First-principles data

| Crystal | Symmetry | Functional | Remark | Result | experiment |
|---|---|---|---|---|---|
| Ba2Ge2Te5 | Pna2_1 | r2SCAN+rVV10 | - | density 5.69 g/cm³; energy above competing phases -30 meV/atom; cohesive energy 3.82 eV/atom | density 5.746 g/cm³ (orthorhombic, X-ray density) |
| ScCr2Si2 | I4/mmm | r²SCAN | - | density 4.35 g/cm³; energy above competing phases 4 meV/atom; cohesive energy 4.54 eV/atom; states at Fermi level 0.45 per eV per atom | - |
| Sr2LaRuO6 | R-3 | HSE06 | not the ground state | density 5.790 g/cm³; mean distance to the nearest neighbour 2.104 Å; lattice constant a 6.004 Å; lattice constant c 14.09 Å; mean distance from Sr to its 9 nearest neighbours 2.816 Å | - |
| HfCo4Ag | F-43m | r²SCAN | - | density 10.9 g/cm³ | - |
| germanium disulfide | P4_2/nmc | r2SCAN+rVV10 | - | density 3.42 g/cm³; energy above competing phases 26 meV/atom; cohesive energy 3.78 eV/atom | GeS2 (phase not stated): density 3.09 g/cm³, cohesive energy 3.63 eV per atom (heats of formation) |
| NdTb | P6_3/mmc | r²SCAN | - | density 7.46 g/cm³; states at Fermi level 1.17 per eV per atom | - |
| In2GeSe | I-42d | r²SCAN | - | density 5.34 g/cm³; energy above competing phases 0 meV/atom; cohesive energy 3.14 eV/atom | - |
| Nb3N2 | R-3c | PBEsol | - | density 8.36 g/cm³; states at Fermi level 0.53 per eV per atom | - |
| a-Ge0.44Sb0.25Se0.31 | - | r2SCAN+rVV10 | a learned potential made the glass | density 5.165 g/cm³; Young's modulus 36.837 GPa; mean coordination 3.203; mean bond length 2.574 Å; formation energy -0.003 eV/atom | - |
| RuPt4 | P4/nmm | r²SCAN | - | density 19.61 g/cm³; energy above competing phases 2 meV/atom; cohesive energy 5.82 eV/atom; states at Fermi level 1.38 per eV per atom | - |
| LaPtSn3 | Cmmm | r²SCAN | - | density 8.80 g/cm³ | - |
| amorphous Ge15Sb10Te75 | - | r2SCAN+rVV10 | a learned potential made the glass | density 5.668 g/cm³; Young's modulus 21.746 GPa; mean coordination 2.563; mean bond length 2.781 Å; formation energy 0.058 eV/atom | - |
| amorphous Fe0.72Hf0.12B0.16 alloy | - | r²SCAN | a learned potential made the glass | density 8.83 g/cm³ | - |
| ordered GaP0.2As0.8 | I-4m2 | r²SCAN | - | density 5.075 g/cm³; mean distance to the nearest neighbour 2.429 Å; lattice constant a 3.979 Å; lattice constant c 28.07 Å; mean distance from the Ga site to its 4 nearest neighbours 2.435 Å | - |
| Ti4Cr2AlSn | P-4m2 | r²SCAN | - | density 5.50 g/cm³; energy above competing phases 15 meV/atom; cohesive energy 4.35 eV/atom; states at Fermi level 0.48 per eV per atom | - |
| double perovskite barium magnesium tungstate | - | r²SCAN | - | density 7.21 g/cm³; energy above competing phases -54 meV/atom; cohesive energy 6.08 eV/atom | - |
| Ti3MoN4 | Pm-3m | r²SCAN | - | density 6.37 g/cm³; energy above competing phases 95 meV/atom; cohesive energy 6.35 eV/atom; states at Fermi level 0.56 per eV per atom | - |
| GeSnSeTe | R-3m | PBEsol | - | density 6.355 g/cm³; mean distance to the nearest neighbour 2.917 Å; lattice constant a 4.187 Å; lattice constant c 41.09 Å; mean distance from the Ge site to its 6 nearest neighbours 2.898 Å | - |
| Be2Zn3S4Te | R3m | r²SCAN | - | density 4.078 g/cm³; mean distance to the nearest neighbour 2.269 Å; lattice constant a 3.779 Å; lattice constant c 46.42 Å; mean distance from the Be site to its first shell of neighbours 2.284 Å | - |
| CuGaSnS4 | I-4 | r²SCAN | - | density 4.10 g/cm³; energy above competing phases 32 meV/atom; cohesive energy 3.70 eV/atom | - |
| CaPdP | P63/mmc | PBEsol | - | density 5.049 g/cm³; mean distance to the nearest neighbour 2.592 Å; lattice constant a 4.034 Å; lattice constant c 8.282 Å; mean distance from the Ca site to its 12 nearest neighbours 3.116 Å | - |
| SrGdSiN3 | Cmce | r²SCAN | - | density 6.25 g/cm³; energy above competing phases -20 meV/atom; cohesive energy 5.68 eV/atom | - |
| Ti7Ru5Os4Sb4 | R3m | r²SCAN | - | density 10.71 g/cm³; energy above competing phases 25 meV/atom; cohesive energy 6.00 eV/atom | - |
| K3Ta2PO9 | P-3m1 | r²SCAN | - | density 6.476 g/cm³; mean distance to the nearest neighbour 2.014 Å; lattice constant a 5.404 Å; lattice constant c 6.632 Å; mean distance from the P site to its 6 nearest neighbours 1.748 Å | - |